{"formula": "barium palladium silicide (Ba4Pd3Si)", "sg": "Pmm2", "xc": "r²SCAN", "unscreened plasma frequency [eV]": 2.09, "rms band velocity at the Fermi level [×10⁵ m/s]": 3.28, "product of resistivity and mean free path [×10⁻¹⁶ Ω m²]": 43.0, "lowest Drude plasma frequency [eV]": 1.14, "ω_p,max [eV]": 2.81, "product of bulk resistivity and mean free path (ρ_0λ) along the optimal axis [×10⁻¹⁶ Ω m²]": 24.4}